First-principles data

DFT-r2SCAN gives NiIr2Te4 [Fd-3m, No. 227] a Ni-site V_zz of 0.00 ×10²¹ V/m², a Te-site V_zz of -11.4 ×10²¹ V/m² and a Te-site field-gradient asymmetry parameter of 0.00.
DFT-r2SCAN predicts that TiCoAl2 [P4/mmm, No. 123] has a Ti-site V_zz of 2.00 ×10²¹ V/m², a Ti-site field-gradient asymmetry parameter of 0.52, a magnitude of C_Q(Ti) of 11.9 MHz, a frequency of the uppermost Ti NQR line of 2.48 MHz, a Co-site V_zz of 1.96 ×10²¹ V/m² and a Co-site field-gradient asymmetry parameter of 0.23.
r2SCAN+rVV10 predicts that C12H16Cl2CuN4O4 [P21/c, No. 14] has a Cu-site V_zz of -14.3 ×10²¹ V/m², a Cu-site field-gradient asymmetry parameter of 0.24, a magnitude of C_Q(Cu) of 76.2 MHz, a frequency of the uppermost Cu NQR line of 38.5 MHz, a Cl-site V_zz of -2.32 ×10²¹ V/m² and a Cl-site field-gradient asymmetry parameter of 0.69.
DFT-r2SCAN gives Hf5Fe4In [P4/mmm] an In-site V_zz of -3.72 ×10²¹ V/m², an In-site field-gradient asymmetry parameter of 0.14, a magnitude of C_Q(In) of 69.4 MHz and a frequency of the uppermost In NQR line of 11.6 MHz.
r2SCAN+rVV10 predicts that Tl3Re2OCl10 [I4/mmm] has a Re-site V_zz of 25.4 ×10²¹ V/m², a Re-site field-gradient asymmetry parameter of 0.30, a magnitude of C_Q(Re) of 1189 MHz, a frequency of the uppermost Re NQR line of 351 MHz, an O-site V_zz of -3.69 ×10²¹ V/m² and an O-site field-gradient asymmetry parameter of 0.17.
r2SCAN+U gives LiPm2FeO6 [R-3] an O-site V_zz of 8.01 ×10²¹ V/m², an O-site field-gradient asymmetry parameter of 0.25, a magnitude of C_Q(O) of 4.96 MHz and a frequency of the uppermost O NQR line of 1.47 MHz.
r2SCAN+rVV10 predicts that RbCaScBr6 [P-31c] has a Rb-site V_zz of -0.90 ×10²¹ V/m², a Rb-site field-gradient asymmetry parameter of 0.00, a magnitude of C_Q(Rb) of 2.92 MHz, a frequency of the uppermost Rb NQR line of 1.46 MHz, a Ca-site V_zz of 0.44 ×10²¹ V/m² and a Ca-site field-gradient asymmetry parameter of 0.00.
DFT-r2SCAN gives MgRhCu [Imma, No. 74] a Cu-site V_zz of -4.70 ×10²¹ V/m², a Cu-site field-gradient asymmetry parameter of 0.12, a magnitude of C_Q(Cu) of 25.0 MHz and a frequency of the uppermost Cu NQR line of 12.5 MHz.
DFT-r2SCAN predicts that SrScMg2In4 [R-3m, No. 166] has a Sr-site V_zz of 0.02 ×10²¹ V/m², a Sc-site V_zz of -1.61 ×10²¹ V/m², a Sc-site field-gradient asymmetry parameter of 0.00, a magnitude of C_Q(Sc) of 8.58 MHz, a frequency of the uppermost Sc NQR line of 1.84 MHz and a Mg-site V_zz of 0.86 ×10²¹ V/m².
DFT-r2SCAN predicts that EuSnSi3O9 [P-6c2, No. 188] has a Eu-site V_zz of 17.1 ×10²¹ V/m², a Eu-site field-gradient asymmetry parameter of 0.00, a magnitude of C_Q(Eu) of 372 MHz, a frequency of the uppermost Eu NQR line of 112 MHz, a Sn-site V_zz of -0.031 ×10²¹ V/m² and a Sn-site field-gradient asymmetry parameter of 0.00.
r2SCAN+rVV10 gives KLiHg2I6 [R-3] a K-site V_zz of -0.029 ×10²¹ V/m², a K-site field-gradient asymmetry parameter of 0.00, a magnitude of C_Q(K) of 0.042 MHz, a frequency of the uppermost K NQR line of 0.021 MHz, a Li-site V_zz of 0.00 ×10²¹ V/m² and an I-site V_zz of 56.1 ×10²¹ V/m².
r2SCAN+U predicts that Ni3Fe2Ti(PO4)6 [R3, No. 146] has a Ti-site V_zz of 0.66 ×10²¹ V/m², a Ti-site field-gradient asymmetry parameter of 0.00, a magnitude of C_Q(Ti) of 3.91 MHz and a frequency of the uppermost Ti NQR line of 0.839 MHz.